First-principles data

DFT-r2SCAN run on Cs4Na2ScGaF12 (space group R-3m) finished: theoretical minimum direct energy gap = 7.60 eV
DFT-HSE06 run on FeNbF6 (space group P-1) finished: theoretical minimum direct energy gap = 2.32 eV
DFT-HSE06 run on Cu2SnBr6 (space group R-3) finished: theoretical minimum direct energy gap = 1.68 eV, density = 4.25 g/cm^3, energy relative to the most stable decomposition products = 42 meV/atom
DFT-HSE06 run on Tl2InPuS4 (space group P2/m) finished: theoretical minimum direct energy gap = 0.92 eV